Calculations on K₂Ce₂HfS₆ (No. 12) with r²SCAN+rVV10 yield a cell volume (22 atoms) of 621.7 Å³. With DFT (PBEsol), we obtain for Fe₃RhPt₂ (No. 156) a cell volume of 79.70 Å³ and a number of atoms in the cell of 6. With DFT (r2SCAN), we obtain for Ca4In2Ga2P3N (I4mm) a cell volume of 552.5 Å³ and a number of formula units Z of 2. With hybrid DFT (HSE06), we obtain for LuMg₂SbO₆ (No. 146) a cell volume (hexagonal axes, Z = 3) of 342.9 Å³.